Task: estimate the HSE06 hybrid DFT result for SnGe2SeTe2 in P3m1, trigonal.
Answer: calculated band gap 0.7 eV

Q: What does HSE06 hybrid DFT give for YNpO4(OH)2 in P-1, triclinic?
A: The calculated band gap is 3.1 eV.

Q: What does HSE06 hybrid DFT give for C3H4N4O2 in P21/c, monoclinic?
A: The calculated band gap is 6.3 eV.

Q: What does DFT (PBEsol) give for Hg2Zn2STe3 in Pmmm, orthorhombic (in the Hg2Sn2STe3 lattice)?
A: The calculated band gap is 0.0 eV.